Computed values

the actinium aluminum plutonium oxide AcAlPuO6 in P312, No. 149 was studied in r2SCAN, where its net magnetization equals 0.2 Bohr magnetons per atom. Nb3N5 in Cmcm was studied in HLE16 (remark: doubtful), where its relative permittivity εr (electronic contribution, averaged over directions) equals 13.97 and its orientationally averaged refractive index in the long-wavelength limit equals 3.737. Within r²SCAN+rVV10, the Ti2O(01-11)/Si3Ge(210) [diamond structure (310)] interface is found to have a shortest film–substrate distance of 2.43 Å and an interface dipole potential step ΔV of -1.27 eV. the copper cobalt zirconium sulfide CuCoZrS4 in Imma, No. 74 was studied in r2SCAN, where its formation energy equals -1.0 eV/atom. Within r²SCAN+U, ZnV2O(PO4)2 in Pnma is found to have an effective density of states for holes at room temperature of 1e+20 per cm³, an energy offset ΔE to the next same-spin valence band of 0.00 eV and a splitting between the highest spin-up and highest spin-down valence states of 2.06 eV. Within r²SCAN+U shifted to the HSE06 gap, CuCoFeF6 in P42nm is found to have a calculated absorption onset energy minus bandgap of 0.01 eV, a direct absorption edge (α = 10 μm⁻¹) of 1.34 eV, an α_dir(589 nm) of 2.1 per μm and an ideal solar cell efficiency for a 0.5 μm thick absorber with direct absorption only of 21.6 %. ZnPb4S3Se2 in R3m, No. 160 was studied in MACE-MPA-0 (machine-learned potential), where its formation energy equals -0.5 eV/atom. the scandium cobalt boride ScCo3B2 in P6/mmm, No. 191 was studied in r2SCAN, where its worst-axis ρ0λ equals 35.7 ×10⁻¹⁶ Ω m². a film of amorphous Zr0.6Sc0.4O1.8 on InAs was studied in r²SCAN with hybrid band edges (remark: a learned potential made the glass; this method failed its lab check), where its electron tunneling barrier equals 3.135 eV and its hole tunneling barrier equals 2.322 eV. PrPm5N6 in C2/m was studied in r2SCAN (remark: 4f levels left out), where its energy above hull (E_hull) equals 2 meV atom⁻¹ and its ρ equals 7.83 g/cm3. Within r²SCAN+rVV10 shifted to the HSE06 gap, Ba2InSbTe5 in Pnma is found to have a calculated absorption onset energy minus bandgap of 0.34 eV, a direct absorption edge (α = 10 μm⁻¹) of 1.97 eV, an α_dir(589 nm) of 16 per μm and an ideal solar cell efficiency for a 0.5 μm thick absorber with direct absorption only of 24.4 %. the strontium nickel phosphide SrNi9P5 in P6_3/mmc, No. 194 was studied in r2SCAN (remark: metallic, and in good metals electrons carry most of the heat), where its ratio of bulk to shear moduli (K/G) equals 2.41, its speed of longitudinal sound waves equals 6.35 km s⁻¹, its vt equals 3.28 km s⁻¹, its vm equals 3.67 km s⁻¹, its T_Debye equals 467 K and its minimum phonon thermal conductivity equals 1.3 W m-1 K-1.